Q: What does DFT (r2SCAN) give for Lu₇ScHf₆N₁₄ in No. 1?
A: The unit cell volume (Z = 1) is 343.8 Å³.

Task: estimate the SCAN result for Zr₆NiTe₂ in No. 189.
Answer: unit cell volume 189.3 Å³ and number of atoms in the cell 9

Task: estimate the r²SCAN+rVV10 result for Li₂Sn₃S₄ in No. 166.
Answer: cell volume V (hexagonal axes, Z = 3) 586.2 Å³

Task: estimate the DFT (r2SCAN) result for neodymium orthovanadate in No. 141.
Answer: cell volume V 348.7 Å³, number of atoms in the cell 24 and volume per atom 14.53 Å³

Q: What does DFT (LDA) give for CdHgZn₂S₄ in No. 82?
A: The unit cell volume is 342.4 Å³ and the number of atoms in the cell is 16.

Q: What does GFN1-xTB (tight binding) give for WSe2 in P-6m2 (remark: doubtful: it relaxed to a cell whose proportions differ from the given one's by over 8%)?
A: The cell volume V (9 atoms) is 174.8 Å³.

Task: estimate the DFT-PBEsol result for ordered GaP₀.₈Sb₀.₂ in No. 119.
Answer: cell volume V (20 atoms) 432.3 Å³ and volume per atom 21.62 Å³

Q: What does r²SCAN+rVV10 give for C₁₄H₁₄Cl₂CuN₂ in No. 2?
A: The volume of the conventional unit cell is 681.1 Å³ and the number of atoms in the cell is 66.

Task: estimate the r²SCAN+rVV10 result for La₄SnBiO in No. 63.
Answer: cell volume (28 atoms) 830.2 Å³

Q: What does DFT (r2SCAN) give for Ga₃Al₂AsSb₄ in No. 160?
A: The volume of the unit cell (hexagonal axes) is 837.3 Å³ and the number of atoms in the cell is 30.

Q: What does DFT-PBEsol give for Sc2CH2 in I-4m2?
A: The conventional cell volume is 167.3 Å³ and the number of atoms in the cell is 10.

Task: estimate the r²SCAN+rVV10 result for MgPdTe in No. 215.
Answer: volume of the unit cell 247.2 Å³ and number of formula units Z 4

Task: estimate the r²SCAN+U result for CsSnMoF₆ in No. 74.
Answer: unit cell volume 686.2 Å³ and number of atoms in the cell 36

Q: What does DFT (r2SCAN) give for Cd₃Zn₃S₂Te₄ in No. 156?
A: The unit-cell volume (12 atoms) is 343.1 Å³ and the volume per atom is 28.60 Å³.

Task: estimate the GFN1-xTB (tight binding) result for Ga7YP8 in P3m1.
Answer: cell volume V (16 atoms) 362.5 Å³

Q: What does r²SCAN+rVV10 give for Sn₂Te₃ in No. 166 (remark: doubtful: it relaxed to a cell whose proportions differ from the given one's by over 8%)?
A: The unit cell volume (hexagonal axes) is 980.7 Å³, the number of atoms in the cell is 30 and the volume per atom is 32.69 Å³.

Q: What does PET-OMAD-S (machine-learned potential) give for Li₂YLuS₄ in No. 119?
A: The volume of the unit cell is 308.7 Å³, the number of formula units Z is 2 and the volume per atom is 19.30 Å³.

Q: What does MACE-MPA-0 (machine-learned potential) give for CsRbPdS₂ in No. 44?
A: The volume of the unit cell (Z = 2) is 287.4 Å³ and the volume per atom is 28.74 Å³.

Q: What does r²SCAN+rVV10 give for CsScP2Se3S4 in C2?
A: The volume of the conventional unit cell (Z = 2) is 606.5 Å³.

Task: estimate the DFT (r2SCAN) result for Li8AlN in P3m1.
Answer: unit cell volume 1124 Å³, number of formula units Z 6 and volume per atom 18.74 Å³

Task: estimate the PET-OMAD-S (machine-learned potential) result for beta-carborundum.
Answer: unit cell volume 82.76 Å³, number of formula units Z 4 and volume per atom 10.34 Å³

Task: estimate the DFT (r2SCAN) result for Hf2Rh3Sn in P-3m1.
Answer: cell volume V 102.8 Å³ and number of atoms in the cell 6

Task: estimate the DFT (r2SCAN) result for NiSnTe in No. 29.
Answer: volume of the unit cell (Z = 4) 251.9 Å³

Task: estimate the SevenNet-0 (machine-learned potential) result for Y₃Al₅O₁₂ garnet.
Answer: volume of the conventional unit cell 1784 Å³ and number of atoms in the cell 160

Q: What does DFT (r2SCAN) give for In₄Al₃Sb₂As₅ in No. 160?
A: The volume of the conventional unit cell (hexagonal axes) is 1170 Å³, the number of atoms in the cell is 42 and the volume per atom is 27.86 Å³.

Q: What does rev-vdW-DF2 give for Ge4S2SeTe in Pm?
A: The unit cell volume is 190.2 Å³ and the number of atoms in the cell is 8.

Task: estimate the DFT (r2SCAN) result for NiBe₃Al₂ in No. 166.
Answer: unit cell volume (hexagonal axes, 18 atoms) 186.5 Å³ and volume per atom 10.36 Å³

Q: What does DFT-PBEsol give for LaTaN₂O in No. 26?
A: The cell volume (10 atoms) is 130.8 Å³.

Q: What does r²SCAN+rVV10 give for Cu3In2Sb4 in C2/m?
A: The cell volume is 1648 Å³ and the number of atoms in the cell is 72.

Task: estimate the DFT (r2SCAN) result for ordered In₀.₅Al₀.₅P in No. 115.
Answer: unit cell volume 91.86 Å³, number of atoms in the cell 4 and volume per atom 22.96 Å³

Task: estimate the DFT (r2SCAN) result for Na₃WO₄F in No. 62.
Answer: volume of the unit cell (36 atoms) 534.6 Å³

Task: estimate the PBE+D3(BJ) result for W₃MoS₄Se₄ in No. 156.
Answer: volume of the unit cell 222.2 Å³ and number of atoms in the cell 12